Calculated properties

Compound	Symmetry	Theory	Result
GeSi	#186	Tersoff (force field)	unit cell volume 170.2 Å³; number of formula units Z 4
O6Si2Zr	#21	MACE-MPA-0+D3(BJ) (machine-learned potential)	cell volume V (Z = 2) 310.6 Å³
chalcopyrite manganese germanium diarsenide	-	vdW-DF3-opt2	volume of the conventional unit cell (16 atoms) 368.8 Å³
NaAuHPS4	P1	optPBE-vdW	volume of the unit cell (Z = 1) 185.9 Å³
Al5Bi2Br5Se8	#156	r2SCAN+rVV10	cell volume 562.2 Å³; number of formula units Z 1
Ca2O8Pd3	#12	DFT-r2SCAN	unit cell volume 331.0 Å³; number of formula units Z 2; volume per atom 12.73 Å³
L12 Au3Li	-	DFT-r2SCAN	unit cell volume 65.20 Å³; number of formula units Z 1; volume per atom 16.30 Å³
BaSrCu4	P6/mmm	DFT-r2SCAN	cell volume 139.2 Å³; number of formula units Z 1; volume per atom 23.20 Å³
S6SnTaZr	#156	HSE06+D3(BJ)	conventional cell volume 182.4 Å³; number of atoms in the cell 9
Al3GaPd4	#229	r2SCAN+rVV10	conventional cell volume 226.3 Å³; number of formula units Z 2
L12 PbPt3	#221	DFT-r2SCAN	unit cell volume (4 atoms) 68.53 Å³
CdMg2Zr	#123	vdW-DF	cell volume 88.91 Å³; number of formula units Z 1
L12 Ni3Pt	-	PET-OMat-S (machine-learned potential)	unit cell volume 48.44 Å³; number of atoms in the cell 4; volume per atom 12.11 Å³
B3NP2	#44	MACE-MPA-0 (machine-learned potential)	unit cell volume 121.0 Å³; number of atoms in the cell 12
Rb3Cd2Br7	I4/mmm	r2SCAN+rVV10	cell volume V (24 atoms) 821.0 Å³
AlOZr6	#148	DFT-r2SCAN	unit cell volume (hexagonal axes, Z = 3) 475.8 Å³